DFT results

WMoNiP₃ (C2/m, No. 12) by r2SCAN → average Bader charge of W 1.02 e, average Bader charge of Mo 0.90 e, average Bader charge of Ni 0.19 e, average Bader charge of P -0.70 e
MnIrGe (P-62m) by r2SCAN (remark: metallic, and in good metals electrons carry most of the heat) → ratio of bulk to shear moduli (K/G) 2.66, longitudinal speed of sound 4.55 km s⁻¹, transverse speed of sound 2.28 km s⁻¹, average sound velocity 2.55 km s⁻¹, θ_Debye 310 K, glass limit of κ_lat 0.84 W/mK
Ba₂SrAs₂ (P2₁/c, No. 14) by r2SCAN+rVV10 → average Bader charge of Ba 1.29 e, average Bader charge of Sr 1.33 e, average Bader charge of As -1.96 e
ScZrNi₂ (110) (Fm3̄m, No. 225), thickness t = 4.5 Å by PBEsol → mean density of states in a window of roughly ±0.2 eV centred on EF 0.887 states/eV per atom
Rb₂Na₃ReO₆ (C2/m, No. 12), N_O, 8j site at (0.22, 0.37, 0.7) by DD-RSH-CAM → ε(+3/+2) − Ev 1.15 eV, Ec − ε(+3/+2) 4.08 eV, ε(0/-1) − Ev 3.81 eV, Ec − ε(0/-1) 1.42 eV
BaRh₂Ge₂ (Fddd, No. 70) by r2SCAN → free-carrier plasma energy without interband screening 3.11 eV, unscreened plasma energy (minimum over polarisation directions) 2.51 eV, position of the lowest plasmon resonance 12.11 eV, solar absorptivity of the opaque material 51 %, daylight transmission at 10 nm thickness 41 %, width of the hyperbolic region 0.00 eV
Y₄Mg₃Cu₂ (C2/m, No. 12) by r2SCAN → N(EF) 0.67 per eV per atom
Hf5TiC5 (C2/m) by r2SCAN → N(EF) 0.29 per eV per atom
Sr2Mg4Ge3Si (P-4m2) by r2SCAN → Drude plasma energy ħΩ_p 4.43 eV, Fermi-surface rms average of vF 8.98 ×10⁵ m/s, electrical resistivity times electron MFP 26.5 ×10⁻¹⁶ Ω m², minimum plasma frequency 0.67 eV, plasma frequency along the direction where it is highest 5.41 eV, product of resistivity and electron mean free path along the most favourable axis 18.0 ×10⁻¹⁶ Ω m²
LiBe₂BO₄ (Pc, No. 7) by r2SCAN → bulk modulus K 198 GPa
Heusler Ni₂ZrIn (Fm3̄m, No. 225) by r2SCAN → average volume per atom 15.4 Å³/atom
CaPdAl (Pbcm), (100) surface, ending in Ca over Pd by r2SCAN → electron work function 2.63 eV